| Compound | Symmetry | Method | Unit cell volume (42 atoms) [Å³] |
|---|---|---|---|
| Co5B16 | Pmma, orthorhombic | DFT (r2SCAN) | 300.3 |